| Compound | Symmetry | Method | Isochoric heat capacity (50 K) [J/(mol K)] | Isochoric heat capacity (100 K) [J/(mol K)] | Isochoric heat capacity (200 K) [J/(mol K)] | Isochoric heat capacity (298 K) [J/(mol K)] | Isochoric heat capacity (600 K) [J/(mol K)] | Isochoric heat capacity (1000 K) [J/(mol K)] | experiment |
|---|---|---|---|---|---|---|---|---|---|
| Mg2VN3 | Cmc21 | r²SCAN | 7.8 | 31.2 | 76.2 | 103.8 | 134.4 | 144.0 | - |
| Gd6OsO12 | R-3 | r²SCAN | 76 | 179 | 317 | 384 | 448 | 464 | - |
| BaCu2O2 | I41/amd | r²SCAN | 41.0 | 70.0 | 94.5 | 107.0 | 119.5 | 122.5 | - |
| wolframite-type MgWO4 | P2/c | r²SCAN | 12.0 | 37.8 | 82.2 | 107.4 | 135.6 | 144.0 | heat capacity = 26.14 cal/(mol K) (298 K) |
| RbGaPH | P3m1 | r²SCAN | 29.2 | 48.8 | 66.8 | 76.0 | 88.8 | 94.8 | - |
| Ru7B3 | P63mc | r²SCAN | 41 | 113 | 181 | 210 | 238 | 245 | - |
| AgBiOTe | P4/nmm | r²SCAN | 48.4 | 72.0 | 89.2 | 94.4 | 98.4 | 99.2 | - |
| K4BaV2S8 | Ibam | r²SCAN+rVV10 | 134 | 236 | 312 | 340 | 364 | 370 | - |